According to r²SCAN, LiSe2Tb (space group R-3m, #166) has a constant-volume heat capacity at 50 K of 35.6 J/(mol K), a constant-volume heat capacity at 100 K of 72.0 J/(mol K), a constant-volume heat capacity at 200 K of 91.2 J/(mol K), a constant-volume heat capacity at 298 K of 95.6 J/(mol K), a constant-volume heat capacity at 600 K of 98.8 J/(mol K) and a constant-volume heat capacity at 1000 K of 99.6 J/(mol K).